Compound	Symmetry	Theory	Remark	Bulk over shear modulus	Longitudinal sound speed [km/s]	Transverse sound speed [km/s]	Mean sound speed [km/s]	Debye temperature [K]	Minimum lattice thermal conductivity [W/(m K)]
AgNb3S8V	#160	r2SCAN+rVV10	metallic, and in good metals electrons carry most of the heat	1.69	4.63	2.66	2.96	332	0.79
C14H18N4O4S2	#2	r2SCAN+rVV10	-	2.52	3.74	1.90	2.13	295	0.90
Ga5Ti3	#47	r2SCAN	metallic, and in good metals electrons carry most of the heat	1.54	5.76	3.39	3.76	450	1.1
Ca2AgAu3Al4	P-4m2	r2SCAN	metallic, and in good metals electrons carry most of the heat	2.91	4.14	2.01	2.26	247	0.61
Cs2H6NaRh	#164	r2SCAN	-	1.63	2.52	1.46	1.62	180	0.42
CaNiO6Ti2	#15	r2SCAN+U	-	1.43	5.42	3.26	3.60	468	1.3
Au2Te2Y7	#44	r2SCAN	metallic, and in good metals electrons carry most of the heat	2.04	3.95	2.15	2.40	235	0.50
Al2GaP3	#9	r2SCAN	-	1.68	7.41	4.27	4.74	516	1.2
Fe2IrZn	P4/mmm	r2SCAN	metallic, and in good metals electrons carry most of the heat	2.59	5.00	2.52	2.83	358	1.0
Ag2AsAuTe4	#10	r2SCAN+rVV10	metallic, and in good metals electrons carry most of the heat	2.26	3.16	1.67	1.87	189	0.42
Y3PtAu2In3	P-62m	r2SCAN	metallic, and in good metals electrons carry most of the heat	2.10	4.06	2.19	2.45	258	0.59
PdPt8Ru2	#12	r2SCAN	metallic, and in good metals electrons carry most of the heat	2.76	4.55	2.25	2.52	305	0.83